First-principles data

formula, symmetry, system, method, result
tetragonal Al2 Bi1 S4, P4/nnc, -, "AMSET without the carriers' screening of phonons (r2SCAN's bands fitted to HSE06's, with spin-orbit coupling)", electron mobility at 900 K (AMSET) 1 cm²/(V s); n-type PF_max at 900 K calculated with AMSET 1.0 μW/(cm K²); thermoelectric power from AMSET for 10¹⁹ electrons/cm³ at 900 K -495 uV/K; maximum n-type thermoelectric figure of merit at 900 K for an assumed κ_L 0.09; AMSET electron mobility along the second-best axis at 900 K 1 cm²/(V s); intrinsic electron–polar-phonon scattering rate at 900 K 615.0 per ps
Se2S, P21/c, "temperature: 900, bands: hse06, carriers: electrons, doping: 19", "AMSET without the carriers' screening of phonons (r2SCAN's bands fitted to HSE06's, with spin-orbit coupling)", "electron mobility at 900 K (AMSET) 6 cm²/(V s); AMSET electron mobility along the second-best axis at 900 K 3 cm²/(V s); fraction of electron scattering due to polar phonons in the pure crystal at 900 K 66 %; intrinsic electron–polar-phonon scattering rate at 900 K 172.0 per ps; μ_e (n = 10¹⁹ cm⁻³, 900 K, AMSET) 5 cm²/(V s); σ (AMSET, n_e = 10¹⁹ cm⁻³, T = 900 K) 8 S/cm"